{"formula": "GaGeSi2N5", "sg": "P21/m", "xc": "r2SCAN meta-GGA", "magnetic moment [μB per formula unit]": 0.00}
{"formula": "Mg3Te2Se", "sg": "Cc", "xc": "r2SCAN+rVV10", "magnetic moment [μB per formula unit]": 0.00}
{"formula": "Ba4Pt3Au", "sg": "P-3m1", "xc": "r2SCAN meta-GGA", "magnetic moment [μB per formula unit]": 0.00}
{"formula": "Ba2ZrSe4", "sg": "I4/mmm", "xc": "r2SCAN+rVV10", "magnetic moment [μB per formula unit]": 0.00}
{"formula": "Ga2MoO6", "sg": "P-31m", "xc": "r2SCAN meta-GGA", "magnetic moment [μB per formula unit]": 0.00}
{"formula": "CsBr4Cl", "sg": "P21/m", "xc": "r2SCAN+rVV10", "magnetic moment [μB per formula unit]": 0.00}
{"formula": "Cd3FeCu2O6", "sg": "C2/m", "xc": "r2SCAN meta-GGA", "remark": "another spin order may be lower", "magnetic moment [μB per formula unit]": 3.70}
{"formula": "LiCrVO3", "sg": "C2", "xc": "r2SCAN+U", "magnetic moment [μB per formula unit]": 0.00}